First-principles data

* Nb2B (I4/mcm), (310) slab: r2SCAN work function φ 3.89 eV
* L12 NiFe3, (111) slab, film thickness 4.0 Å: r2SCAN work function φ 4.83 eV
* PdYSi2 (Cmcm), (041) slab: r2SCAN+rVV10 work function φ 4.40 eV
* AlCu6 (R-3m), (10-11) slab, film thickness 11.2 Å: PBEsol work function φ 4.50 eV
* Fe2La2O7 (Fd-3m), (111) slab, terminated by 3 O over O and La3Fe: r2SCAN work function φ 5.46 eV
* VCo2Si (Fm-3m), (100) slab, terminated by 2 Co over VSi: r2SCAN work function φ 4.36 eV
* Pd5Pt (P-6m2), (11-20) slab, film thickness 6.8 Å: r2SCAN work function φ 4.78 eV
* Nd3Au3Bi4 (I-43d), (110) surface: r2SCAN+rVV10 work function φ 4.23 eV
* Pd4Au (Immm), (017) surface: r2SCAN work function φ 5.13 eV
* CrPdTeO6 (P42nm), (001) slab, terminated by a half layer of TeO2 over PdO2: r2SCAN work function φ 6.09 eV
* HfSc2Mg (R-3m), (10-10) slab, film thickness 5.5 Å: PBEsol work function φ 3.56 eV
* cubic strontium molybdenum trioxide (Pm-3m), (111) slab, terminated by Mo over SrO3: r2SCAN work function φ 3.56 eV
* delta′-niobium(III) nitride, (10-10) slab: r2SCAN work function φ 3.66 eV; vs lab value: NbN (phase not stated): work function = 3.92 eV
* Heusler InZrPd2, (111) slab, terminated by a half layer of In over Pd: r2SCAN work function φ 4.55 eV
* spinel LiTi2O4 (Fd-3m), (310) surface: r2SCAN work function φ 3.34 eV
* In8PdSc2 (P4/mmm), (112) slab: r2SCAN work function φ 4.15 eV
* Y7Ru2Te2 (Imm2), (010) surface, ending in YTe2 over Y: r2SCAN work function φ 3.99 eV
* Al6Fe (Cmcm), (001) slab, terminated by a half layer of Al over 2 Al: r2SCAN work function φ 4.26 eV
* AgCu4Zr (F-43m), (100) slab, terminated by a half layer of Ag over 2 Cu: r2SCAN work function φ 4.47 eV
* Ag3Mg4 (I4/mmm), (001) slab, terminated by Mg over Ag: r2SCAN work function φ 3.22 eV
* Cu5Au2Pd4 (C2/m), (100) slab, film thickness 12.8 Å: optB88-vdW work function φ 4.88 eV
* Ag2SbSe3 (Pnma), (011) slab: r2SCAN+rVV10 work function φ 5.09 eV
* Mn5GeB2 (I4/mcm), (110) slab, terminated by a half layer of B over 2 Mn: r2SCAN work function φ 4.39 eV
* Pt3RhY4 (Pmm2), (001) slab, terminated by Y over Pt: r2SCAN work function φ 2.97 eV
* AlSc5 (Cmmm), (110) slab, terminated by Sc over Sc and Sc: r2SCAN work function φ 3.30 eV
* CuHf6Te2 (P-62m), (10-10) slab, film thickness 19.5 Å: r2SCAN+D3(BJ)-ATM work function φ 3.75 eV
* ZrMg2Sc3 (P4/mmm), (110) slab: r2SCAN work function φ 3.41 eV
* Al2TiSi (I4/mmm), (110) slab: r2SCAN work function φ 4.03 eV
* ScSrAs (P4/nmm), (100) slab, film thickness 10.6 Å: r2SCAN work function φ 3.19 eV
* MgP2 (P43212), (100) surface, ending in 2 P over Mg: r2SCAN work function φ 4.31 eV
* Ni2LaSi2 (I4/mmm), (001) slab, terminated by a half layer of La over Si: r2SCAN work function φ 2.19 eV
* Ga3Ba3Si (Imm2), (101) slab, terminated by a half layer of Ba over Ga, Ba and Ga: r2SCAN work function φ 2.39 eV